Computed values

Al4AsP2Sb in Amm2
functional: PET-MAD-S 1.6 (machine-learned potential)
cell volume V: 371.7 Å³
number of formula units Z: 2
volume per atom: 23.23 Å³

PdKRbBr₃Cl in Pm
functional: PBEsol
cell volume V (Z = 1): 234.1 Å³
volume per atom: 33.44 Å³

GaAuSeTe in R3m
functional: PBE+D3(BJ)
cell volume V (hexagonal axes): 294.9 Å³
number of formula units Z: 3

AlSbFe₂O₆ in R3
functional: PBEsol
cell volume V (hexagonal axes): 315.4 Å³
number of atoms in the cell: 30

Sn₂W in P6₄22
functional: SevenNet-0 (machine-learned potential)
cell volume V (Z = 3): 180.0 Å³
volume per atom: 19.99 Å³

Sr9FeO10 in R-3m
functional: r²SCAN+U
cell volume V (hexagonal axes): 978.6 Å³
number of atoms in the cell: 60
volume per atom: 16.31 Å³

Au₂V₃ in I4/mmm
functional: PBEsol
cell volume V: 145.2 Å³
number of atoms in the cell: 10

Cu₂CeNa₂Se₄ in C2/m
functional: r2SCAN
cell volume V (18 atoms): 408.4 Å³

monoclinic B2S3 in P21/c
functional: SCAN
cell volume V (Z = 8): 830.8 Å³

calcium hexafluorozirconate in C2/m
functional: PET-MAD-S 1.6 (machine-learned potential)
cell volume V (Z = 2): 310.8 Å³

In₄Cs₄Po₃Te in Cm
functional: PBEsol
cell volume V: 1032 Å³
number of formula units Z: 2

AgAl in R-3m
functional: AM05
cell volume V (hexagonal axes, Z = 3): 98.09 Å³
volume per atom: 16.35 Å³

ordered Rb₀.₈K₀.₂H in R3̄m
functional: r²SCAN+D3(BJ)-ATM
cell volume V (hexagonal axes, 30 atoms): 765.3 Å³

NiSe2 in P-3m1
functional: r²SCAN+rVV10
cell volume V: 54.46 Å³
number of formula units Z: 1
volume per atom: 18.15 Å³

aluminum arsenide
functional: LDA
cell volume V: 179.0 Å³
number of atoms in the cell: 8
volume per atom: 22.38 Å³

In₃N₂Sb in P31m
functional: PBEsol
cell volume V (12 atoms): 248.0 Å³
volume per atom: 20.67 Å³

ordered In₀.₄Ga₀.₄Al₀.₂Sb in R3m
functional: LDA
cell volume V (hexagonal axes): 908.4 Å³
number of atoms in the cell: 30

Pd2TeSeS2 in Pc
functional: r2SCAN
cell volume V: 277.4 Å³
number of formula units Z: 2

Cu₂PbTe₃ in Imm2
functional: r²SCANh
cell volume V: 355.6 Å³
number of formula units Z: 2

SnPdNi₅Sr₂ in Cm
functional: HSE06
cell volume V: 314.6 Å³
number of formula units Z: 2
volume per atom: 17.48 Å³

Cd₅CaP₄ in P3̄m1
functional: PBEsol
cell volume V: 212.6 Å³
number of formula units Z: 1

Nb₂HfZr₂N₅ in R3m
functional: PBEsol
cell volume V (hexagonal axes): 334.7 Å³
number of atoms in the cell: 30

Al₃Ni₂Co in P4/mmm
functional: PET-MAD-S 1.6 (machine-learned potential)
cell volume V: 69.49 Å³
number of formula units Z: 1

MnBaAs in P4/nmm
functional: rev-vdW-DF2
cell volume V: 157.7 Å³
number of formula units Z: 2

NiPt₅ in Amm2
functional: HSE06
remark: doubtful
cell volume V: 178.8 Å³
number of atoms in the cell: 12
volume per atom: 14.90 Å³

HfZr2N in Cmc21
functional: LDA
cell volume V: 270.6 Å³
number of atoms in the cell: 16
volume per atom: 16.91 Å³

PtSr₂O₄ in Cmmm
functional: MACE-MPA-0 (machine-learned potential)
cell volume V: 238.3 Å³
number of atoms in the cell: 14

Y4Co2Sn5 in C2/m
functional: PBEsol
cell volume V (Z = 2): 494.6 Å³

NiAuHf₂ in Amm2
functional: LDA
cell volume V: 137.4 Å³
number of atoms in the cell: 8

Mn₇Nb₆ in R3̄m
functional: PBEsol
cell volume V (hexagonal axes, Z = 3): 533.1 Å³

pyrochlore lutetium titanate
functional: PET-OMAD-S+D3(BJ) (machine-learned potential)
cell volume V (88 atoms): 986.8 Å³
volume per atom: 11.21 Å³

Bi₃Zn₃Ba₄ in Cm
functional: PBEsol
cell volume V: 676.5 Å³
number of formula units Z: 2